## triclinic Li4Co3OF11 (#1)
r2SCAN+U results
fully spin-polarised energy range at the top of the valence band: 0.08 eV
fully spin-polarised energy range at the bottom of the conduction band: 0.59 eV

## monoclinic CoAuTe4 (#10)
r2SCAN+rVV10 results
net spin moment: 0.02 μB per atom

## monoclinic Ti5S8 (#8)
r2SCAN+rVV10 results
geometric thickness of one layer (without vdW radii): 8.66 Å
relaxation strain of the exfoliated layer: 0.0 %
bulk layer spacing d: 11.61 Å
shortest interlayer contact: 3.56 Å

## Ca3Al2Si3O12 (Ia-3d)
r²SCAN results
Fröhlich coupling constant α for electrons: 2.18
electron-polaron binding energy E_b: 190 meV
electron polaron effective mass: 0.95 m_0
α_h: 6.62
average LO phonon energy: 85 meV

## HfAl3–Ga2AsP(110) interface
r²SCAN results
specific interface energy γ_i: 1.18 J/m²

## trigonal BaMoPO6 (#149)
SevenNet-l3i5 (machine-learned potential) results
remark: not the ground state
lowest zone-center optical phonon frequency (negative if imaginary): 94.63 cm-1

## monoclinic Bi2AlS4I (#12), under biaxial strain of +2% in the (001) plane
PET-MAD-S 1.6 (machine-learned potential) results
E_strained − E_unstrained: 5.014 meV/atom
mean in-plane normal stress in the tension-positive convention: 1.506 GPa

## hexagonal Ti2AlN (#194)
r2SCAN+rVV10 results
DOS within ~0.2 eV of E_F: 0.441 states/eV per atom